With DFT (r2SCAN), we obtain for La<sub>2</sub>Pd<sub>2</sub>Pt<sub>6</sub>P (Amm2) a volume of the conventional unit cell of 409.9 Å³ and a number of atoms in the cell of 22.

With MACE-MPA-0 (machine-learned potential), we obtain for VO<sub>2</sub> (Pnma) (remark: doubtful: it relaxed to a cell whose proportions differ from the given one's by over 8%) a volume of the unit cell of 199.4 Å³ and a number of formula units Z of 4.

With hybrid DFT (HSE06), we obtain for Ti<sub>6</sub>Nb<sub>4</sub>CoPd (I4/mmm) a unit cell volume of 390.2 Å³ and a number of formula units Z of 2.

With DFT (r2SCAN), we obtain for Li3AsS3Te (R3m) a cell volume V (hexagonal axes, Z = 3) of 698.3 Å³ and a volume per atom of 29.10 Å³.